merwinite (tricalcium magnesium disilicate) by r²SCAN shifted to the HSE06 gap → static index of refraction (electronic only) 1.71, electronic part of the relative permittivity (ε_el) 2.93, RI at 589 nm 1.73, long-wavelength birefringence 0.017, birefringence value (Δn) at λ = 589 nm 0.018, Abbe number 62; vs lab value: refractive index = 1.711 (merwinite, at 589 nm), size of the birefringence = 0.01 (merwinite, at 589 nm)
Al2GeO5 (Cmcm, no. 63) by rigid-ion Morse (force field) (remark: doubtful: it relaxed to a cell whose proportions differ from the given one's by over 8%) → lowest zone-center optical phonon frequency (negative if imaginary) 100.7 1/cm
BN (P63/mmc), Cu migration by the interstitial mechanism, hexagonal, charge +1 by r²SCAN (remark: The lowest form's or the saddle's largest moves, in the smaller cell and then in HSE06, add up to over 0.8 Å, so HSE06's value is less sure) → barrier to migration along the (0 0 1) plane 0.06 eV
amorphous La58Hf33Al9 oxide by r²SCAN (remark: a learned potential made the glass) → static relative permittivity ε_r 22.522